Calculated properties

La2CoGe2 [C2/m, monoclinic] was studied in PBEsol, where its unit cell volume equals 447.0 Å³ and its number of atoms in the cell equals 20.
MgZn3Si4N8 [C2, monoclinic] was studied in r2SCAN, where its unit cell volume (32 atoms) equals 330.0 Å³ and its volume per atom equals 10.31 Å³.
Within B3LYP, Sr13YCu27PdO28 [P1, triclinic] is found to have a unit cell volume of 1103 Å³ and a number of atoms in the cell of 70.
Within PBEsol, thallium indium disulfide [I4/mcm, tetragonal] is found to have a unit cell volume of 396.2 Å³ and a number of formula units Z of 4.
Within SevenNet-0 (machine-learned potential), In3BN4 [P-43m, cubic] is found to have a unit cell volume of 104.4 Å³, a number of atoms in the cell of 8 and a volume per atom of 13.06 Å³.
Cd2SeTe [I-42d, tetragonal] was studied in SevenNet-0+D3(BJ) (machine-learned potential), where its unit cell volume equals 504.7 Å³ and its number of formula units Z equals 4.
Within LDA, InB5P6 [R3] is found to have a unit cell volume (hexagonal axes, 36 atoms) of 473.5 Å³.
Within r2SCAN, Cs2Ag2SnS4 [Pccm, orthorhombic] is found to have a unit cell volume of 513.2 Å³, a number of formula units Z of 2 and a volume per atom of 28.51 Å³.
Within r2SCAN, CaSc2Ga9 [P4/mmm, tetragonal] is found to have a unit cell volume (Z = 1) of 213.7 Å³.
Within PBE, GeSiO4 [F-43m] is found to have a unit cell volume of 461.9 Å³, a number of formula units Z of 4 and a volume per atom of 19.25 Å³.
Within PBE+D3(BJ), BiSb3Se2Te4 [Cm, monoclinic] is found to have a unit cell volume (Z = 2) of 604.3 Å³ and a volume per atom of 30.22 Å³.
Within PBE, Sc2BeSi2 [P4/mbm] is found to have a unit cell volume of 162.6 Å³ and a number of atoms in the cell of 10.
Within r2SCAN, Tl3GdI6 [P21/c, monoclinic] is found to have a unit cell volume of 1757 Å³ and a number of formula units Z of 4.
Pb3SSe2 [P-3m1, trigonal] was studied in LDA, where its unit cell volume equals 157.1 Å³ and its number of atoms in the cell equals 6.
Within r2SCAN, Sc4MoSi3 [I4/mcm, tetragonal] is found to have a unit cell volume (Z = 4) of 569.0 Å³.
KFe2As2 [I4/mmm, tetragonal] was studied in PBEsol, where its unit cell volume equals 188.6 Å³ and its number of atoms in the cell equals 10.
Within PBE, InAl2N3 [I-4m2, tetragonal] is found to have a unit cell volume (12 atoms) of 147.1 Å³.
boron disulfide [Cm, monoclinic] was studied in r2SCANh, where its unit cell volume (Z = 4) equals 273.8 Å³ and its volume per atom equals 22.82 Å³.
Ga6MoO12 [R-3, rhombohedral] was studied in r2SCAN, where its unit cell volume (hexagonal axes, 57 atoms) equals 564.9 Å³.
Within r2SCAN+U, Cu2MnO4 [I41/amd, tetragonal] is found to have a unit cell volume of 319.2 Å³ and a number of atoms in the cell of 28.
IrSn2 [Fm-3m, cubic] was studied in TM, where its unit cell volume (Z = 4) equals 254.5 Å³.
HfWMo2N4 [P2/m, monoclinic] was studied in PBE, where its unit cell volume equals 84.36 Å³ and its number of atoms in the cell equals 8.
Ba2AgCu [R3m, rhombohedral] was studied in AM05, where its unit cell volume (hexagonal axes, 12 atoms) equals 426.7 Å³.
Within rev-vdW-DF2, CuAu-I ordered InGaAs2 is found to have a unit cell volume (4 atoms) of 106.8 Å³.
Within PBE+D3(BJ), ReMoS2Te2 [P3m1, trigonal] is found to have a unit cell volume of 121.9 Å³, a number of formula units Z of 1 and a volume per atom of 20.32 Å³.
Within PET-MAD-S 1.6 (machine-learned potential), Sb4GaN4As [I-4m2] is found to have a unit cell volume of 369.0 Å³ and a number of formula units Z of 2.
Li2Pd2H [P4/mmm, tetragonal] was studied in r2SCAN, where its unit cell volume (Z = 1) equals 57.50 Å³.
Within r2SCAN+D3(BJ)-ATM, Ag3SiTe4 [I-42m, tetragonal] is found to have a unit cell volume (Z = 2) of 481.1 Å³.
half-Heusler yttrium palladium bismuthide [F-43m, cubic] was studied in r2SCAN, where its unit cell volume (12 atoms) equals 298.9 Å³.
Within HSE12s, TiBi [P213, cubic] is found to have a unit cell volume (Z = 4) of 168.5 Å³.
Within PBEsol, Cd2SnGeP4 [Fmm2, orthorhombic] is found to have a unit cell volume of 755.6 Å³ and a number of atoms in the cell of 32.
Within PBE, TiMo2Si6 [C222, orthorhombic] is found to have a unit cell volume of 247.2 Å³ and a number of formula units Z of 2.